Formula; Space group; Case; Theory; Remark; Result
CaAuAl; P4/nmm; -; r2SCAN; -; "distance to the convex hull 38 meV atom⁻¹; cohesive energy per atom 3.75 eV atom⁻¹; N(E_F) 0.48 per eV per atom; unenhanced Sommerfeld coefficient γ 3.39 mJ/(mol K²); D_calc 6.60 g/cc; formation energy with SOC -0.744 eV atom⁻¹"
AgIn2AsTe2; I-4m2; temperature: 300; PET-MAD, anharmonic (SCPH), at 300 K, on a structure that the potential relaxed and DFT didn't; -; "mean atomic volume at room temperature by SCPH with a machine-learned force field (MLFF) 32.19 A^3/atom; lattice vibrational entropy at room temperature (SCPH, ML force field) 266.4 J/(mol K)"
Hf2Zr3Rh2; C2/m; -; r2SCAN; -; "distance to the convex hull 70 meV atom⁻¹; cohesive energy per atom 6.28 eV atom⁻¹; N(E_F) 1.18 per eV per atom; unenhanced Sommerfeld coefficient γ 19.39 mJ/(mol K²); D_calc 9.71 g/cc; formation energy with SOC -0.474 eV atom⁻¹"
Y5Rh4Ge10; P4/mbm; -; r2SCAN; -; "distance to the convex hull 1 meV atom⁻¹; cohesive energy per atom 5.13 eV atom⁻¹; N(E_F) 0.35 per eV per atom; unenhanced Sommerfeld coefficient γ 15.8 mJ/(mol K²); D_calc 7.26 g/cc"
Ge11Se81Te8 glass; -; -; r2SCAN+rVV10; a learned potential made the glass; "vibrational entropy at 300 K 5.27 k_B per atom; zero-point vibrational energy 24.9 meV atom⁻¹"
Cu4ZnS4; I-42m; -; r2SCAN; -; "distance to the convex hull 96 meV atom⁻¹; cohesive energy per atom 3.54 eV atom⁻¹; N(E_F) 0.55 per eV per atom; unenhanced Sommerfeld coefficient γ 11.70 mJ/(mol K²); D_calc 4.91 g/cc"
Ba2GaO3; Pc; -; PET-MAD, harmonic, at constant volume, on a structure that the potential relaxed and DFT didn't; -; harmonic phonon heat capacity at 298 K calculated with a machine-learned potential 130.2 J/(mol K)
TaRuRh2; P4/mmm; -; r2SCAN; -; "distance to the convex hull 19 meV atom⁻¹; cohesive energy per atom 6.79 eV atom⁻¹; N(E_F) 0.75 per eV per atom; unenhanced Sommerfeld coefficient γ 7.08 mJ/(mol K²); D_calc 14.03 g/cc; formation energy with SOC -0.503 eV atom⁻¹"
CrCo2; Cmcm; (001) surface, 3.9 Å film; PBEsol+DMFT; -; Sommerfeld coefficient 13.224 mJ/(mol K²)
Ca2MgCo2; Immm; -; PBEsol+DMFT; -; Sommerfeld coefficient 41.570 mJ/(mol K²)
Hf4ZrFe5; P4/mmm; -; r2SCAN; -; "distance to the convex hull 89 meV atom⁻¹; cohesive energy per atom 5.55 eV atom⁻¹; N(E_F) 0.33 per eV per atom; unenhanced Sommerfeld coefficient γ 7.9 mJ/(mol K²); D_calc 11.6 g/cc; formation energy with SOC -0.118 eV atom⁻¹"
CaPd2InGa; P4/nmm; -; r2SCAN; -; "distance to the convex hull 43 meV atom⁻¹; cohesive energy per atom 3.84 eV atom⁻¹; N(E_F) 0.46 per eV per atom; unenhanced Sommerfeld coefficient γ 5.45 mJ/(mol K²); D_calc 7.13 g/cc"